First-principles data

1. As2 P2 Zn4 Zr1 in P4/mmm: DFT (PBEsol) unit cell volume (Z = 1) 173.1 Å³, volume per atom 19.24 Å³
2. KRuAs in P4/nmm: DFT (r2SCAN) cell volume V 178.6 Å³, number of formula units Z 2, volume per atom 29.77 Å³
3. S3 Sn5 Te2 in I4/mmm: DFT (LDA) cell volume V 522.9 Å³, number of formula units Z 2, volume per atom 26.15 Å³
4. Mg1 Se3 Ti1 in P4mm: SevenNet-l3i5+D3(BJ) (machine-learned potential) conventional cell volume 137.0 Å³, number of formula units Z 1, volume per atom 27.40 Å³
5. Lu₂CH₂ in P3̄m1: DFT (r2SCAN) unit-cell volume 62.35 Å³, number of atoms in the cell 5
6. Pd1 Pt9 in P6̄m2: DFT (r2SCAN) cell volume V 152.8 Å³, number of formula units Z 1
7. Cd3 Li2 S4 in P4₂/nmc: r²SCAN+rVV10 unit cell volume 392.8 Å³, number of atoms in the cell 18
8. spinel CdCr2Se4 in Fd-3m: DFT (r2SCAN) cell volume V 1263 Å³, number of atoms in the cell 56, volume per atom 22.56 Å³
9. Cl5 Cs2 In1 in Cmcm: r²SCAN+rVV10 unit cell volume 1096 Å³, number of atoms in the cell 32, volume per atom 34.24 Å³
10. Mn2Zn5 in C2/c: DFT (r2SCAN) volume of the unit cell 395.6 Å³, number of formula units Z 4
11. Cu3 P2 Y1 in P3̄m1: DFT (r2SCAN) volume of the unit cell 89.34 Å³, number of formula units Z 1, volume per atom 14.89 Å³
12. Cu2 Hg1 Se1 Si1 Te3 in Cm: DFT (PBEsol) conventional cell volume (Z = 2) 414.9 Å³
13. titanium dioxide in P4₂/nmc: PBEsol+U volume of the conventional unit cell (Z = 2) 58.43 Å³
14. Cu1 Dy1 Pb1 Se3 in Pnma: DFT (r2SCAN) conventional cell volume 582.2 Å³, number of formula units Z 4
15. Ir4Ga3Ge in P4/mmm: PET-OMat-S (machine-learned potential) conventional cell volume (8 atoms) 115.8 Å³, volume per atom 14.47 Å³
16. Co1 Fe2 Pt1 in Amm2: MACE-MPA-0 (machine-learned potential) volume of the unit cell 309.7 Å³, number of atoms in the cell 24
17. Pb4 Se2 Sn1 Te3 in Imm2: PET-OMAD-S (machine-learned potential) cell volume V 621.3 Å³, number of atoms in the cell 20
18. C₁₂H₈N₂O₄S in C2/c: r²SCAN+rVV10 unit-cell volume 1096 Å³, number of atoms in the cell 108, volume per atom 10.15 Å³
19. Ag1 Ba2 F2 Hg2 Rb1 S2 Se2 in C2/m: DFT (r2SCAN) conventional cell volume 1272 Å³, number of formula units Z 4
20. Ag1 Ba1 S1 Se2 Y1 in Cmcm: MACE-MPA-0 (machine-learned potential) conventional cell volume 633.8 Å³, number of formula units Z 4
21. CsBaPt4 in F-43m: r²SCAN+rVV10 volume of the conventional unit cell (24 atoms) 506.4 Å³
22. O8 Si3 Ti1 in P2/m: DFT (PBEsol) conventional cell volume 101.5 Å³, number of formula units Z 1
23. Si2 Ti2 Zr1 in I4/mmm: DFT (PBEsol) unit cell volume (10 atoms) 162.9 Å³
24. LTO lanthanum cuprate: DFT (PBEsol) volume of the unit cell (28 atoms) 373.7 Å³, volume per atom 13.35 Å³
25. spinel cadmium thioaluminate: SCAN volume of the unit cell 1085 Å³, number of atoms in the cell 56
26. β-NiZn in Pm3̄m: DFT (r2SCAN) cell volume 23.12 Å³, number of formula units Z 1
27. Ge4 La3 Rh2 in C2/m: DFT (r2SCAN) volume of the conventional unit cell (Z = 2) 401.8 Å³
28. Cd2SSe in P3m1: PBE+D3 volume of the unit cell 324.3 Å³, number of formula units Z 3
29. silica in Ia3̄d: PET-OMAD-S (machine-learned potential) cell volume V 2511 Å³, number of atoms in the cell 144, volume per atom 17.44 Å³
30. Hf1 S1 Se1 in P3̄m1: PBE+D3(BJ) unit cell volume (Z = 2) 137.0 Å³
31. TiMoP2 in P-3m1: hybrid DFT (HSE06) unit cell volume (Z = 1) 57.59 Å³
32. Au1 Bi1 Cs2 in Cmcm: DFT (r2SCAN) unit cell volume (16 atoms) 714.2 Å³